DFT results

formula	space group	system	functional	remark	heat of formation [eV/atom]
Al₂Pd₆Ni	Fmmm, No. 69	-	r²SCAN	-	-0.57
Au₂MgCa	P4/mmm, No. 123	-	AM05	-	-0.66
CH₄FMgNa₃O₇P₂	P2₁/m, No. 11	-	r²SCAN+rVV10	-	-2.00
Ni₃ScSi₂	C2/m, No. 12	-	r²SCAN	-	-0.76
BiPbAsS₅	P1̄, No. 2	-	AM05	doubtful: it includes the strain energy of another functional's geometry	-0.17
RhMg₂Sc₂	I4/mmm, No. 139	-	r²SCAN	-	-0.45
ZrSe₂Cl₂	P1̄, No. 2	-	rVV10	-	-1.42
VZrHfS₆	Cm, No. 8	two-dimensional structure, 1-layer	HSE06+D3(BJ)	doubtful: it includes the strain energy of another functional's geometry	-1.45